Calculated properties

(Ga₀.₃₇₅Al₀.₆₂₅)₂O₃ [C2/m, monoclinic], configurationally random alloy by DFT (r2SCAN) -> mixing energy 5.3 meV atom⁻¹, regular solution parameter Ω 0.057 eV per shared site, crystal density 4.55 g cm⁻³, volume in excess of the Vegard's law prediction 0.0 %
ordered Zn₀.₂Hg₀.₈Se₀.₄Te₀.₆ [I4̄m2, tetragonal], +0.5% biaxial strain in the (001) plane by DFT (PBEsol) -> atomic volume 31.1 A^3/atom